Task: estimate the PBEsol result for AlCuHg2Se4 in I-42m.
Answer: minimum optical phonon frequency ω_min at the Γ point (imaginary modes negative) 34.60 1/cm

Q: What does r2SCAN give for As2CaGa2 in P63/mmc (at 600 K)?
A: The cutoff frequency for 50% of the phonon heat transport in 100 nm grains is 76 1/cm and the cutoff frequency for 90% of the phonon heat transport in 100 nm grains is 158 1/cm.

Task: estimate the PET-OMat-S (machine-learned potential) result for Ca3MgCu2 in P4/mmm.
Answer: minimum optical phonon frequency ω_min at the Γ point (imaginary modes negative) 67.42 1/cm

Task: estimate the r2SCAN result for Cs2NaO4V in P21/m.
Answer: modulus of the vanadium nuclear quadrupole coupling e²Qq/h 1.06 MHz and highest pure quadrupole resonance frequency of vanadium 0.214 MHz

Task: estimate the r2SCAN+rVV10 result for the hexagonal Ta2AlC(0001)/orthorhombic CoB(001) interface.
Answer: work of separation per unit area 6.96 J/m², minimum distance across the interface d_min 2.39 angstrom and ΔΦ (Ta2AlC relative to CoB) -0.0564 eV

Task: estimate the HSE06 result for CuF6NaRb in Ima2.
Answer: calculated Eg 0.0 eV

Task: estimate the r2SCAN+rVV10 result for a-Si0.51Al0.34La0.15O0.896N0.573 (remark: a learned potential made the glass).
Answer: Cahill-Pohl minimum thermal conductivity at 300 K 1.2 W/m·K, Cahill-Pohl minimum thermal conductivity at high temperature 1.5 W/m·K, longitudinal sound speed cL 6.89 km/s and transverse sound speed cT 3.82 km/s

Task: estimate the r2SCAN+U result for AlF6V in R-3.
Answer: rigidity modulus 49.8 GPa, E 103 GPa, lateral contraction ratio ν 0.03, ρ_calc 3.43 g/cm^3, bulk modulus 30.4 GPa and universal elastic anisotropy index 3.0